Simulation summary

Within r²SCAN, double perovskite GdO6SbSr2 is found to have a C11 of 227 GPa, a C12 of 115 GPa, a C13 of 86.1 GPa, a C22 of 230 GPa, a C23 of 78.2 GPa and a C33 of 259 GPa. Within HSE06 with spin–orbit coupling, electrons in the conduction band of GeInTe3 in R-3 is found to have a Seebeck coefficient S at T = 600 K and doping concentration 1e+18 cm⁻³ of -587 μV K⁻¹, a Seebeck coefficient S at T = 600 K and doping concentration 1e+19 cm⁻³ of -392 μV K⁻¹, a Seebeck coefficient S at T = 600 K and doping concentration 1e+20 cm⁻³ of -212 μV K⁻¹ and a Seebeck coefficient S at T = 600 K and doping concentration 1e+21 cm⁻³ of -65 μV K⁻¹. HfTi3Zn2 in P4/mmm was studied in r²SCAN, where its Hf 5d electron count per atom (filled states) equals 3.2, its occupied Hf 5d band center relative to the Fermi level equals -1.60 eV, its Ti 3d electron count per atom (filled states) equals 3.0, its occupied Ti 3d band center relative to the Fermi level equals -1.34 eV, its Zn 3d electron count per atom (filled states) equals 9.9 and its occupied Zn 3d band center relative to the Fermi level equals -7.29 eV. Na2O4SiSr in I-42m was studied in HSE, where its highest Γ-point phonon frequency of the simulation cell equals 872.4 cm-1 and its harmonic mean of the directional hole effective masses equals 3.463 m_0. Within r²SCAN, a (10-10) slab of manganese iron nitride (Mn2FeN3) in P63/mmc is found to have a surface formation energy of 1.06 J/m2. Cu3VTe2S2 in Cmm2 was studied in r²SCAN, where its band center of the strongest IR absorption equals 433 cm-1, its band strength A of the most intense IR absorption equals 165 km/mol, its total infrared absorption intensity equals 393 km/mol and its ωLO,max equals 439 cm-1. Within r²SCAN, the (1-20) surface of Ca35PdN12Te18 in P1 is found to have a surface formation energy of 0.62 J/m2. sodium chromium iridium sulfide (Na2CrIr2S6) in C2/m was studied in HSE, where its computed smallest valence-to-conduction band separation at the same k-point equals 0.32 eV. Within r²SCAN, calcium beryllium chloride (CaBeCl4) in I41/amd is found to have a conduction-band density-of-states effective mass of 11 m_0, a conduction band effective density of states Nc at 300 K of 8.6e+20 cm^-3, an energy difference between the first and second conduction bands of 0.00 eV, a hole effective mass of 3.0 m_0, a hole density-of-states effective mass of 4.4 m_0 and an effective DOS Nv (T = 300 K) of 2.3e+20 cm^-3. RbLi2BN2 in I4/mmm was studied in r2SCAN with spin–orbit coupling, where its valence-band spin splitting equals 0.00 meV, its valence-band spin-splitting strength αv equals 0.00 eV Å, its conduction-electron spin splitting equals 0.00 meV and its SOC-induced spin-splitting parameter α (conduction band) equals 0.00 eV Å. Within r2SCAN+rVV10, CrNb2Se6 in P-1 is found to have a C45 of 0.3 GPa, a C46 of 0.4 GPa and a C56 of 15.3 GPa. Within HSE, potassium thallium copper chloride (K2TlCuCl5) in P4/mmm is found to have a largest magnitude of the magnetisation integrated over one Cu-centred atomic sphere of 0.57 μ_B and a largest magnitude of the magnetisation integrated over one Cl-centred atomic sphere of 0.10 μ_B.